When CaFeSi2O6 (C2/c) (collinear AFM, moments changing sign from one (001) plane to the next) is calculated with DFT-PBEsol, the maximum atom-resolved spin moment is 3.330 Bohr magnetons.
When La4PdIn3 (P4/mmm) is calculated with DFT-r2SCAN, the cell volume per atom is 29.2 Å^3/atom.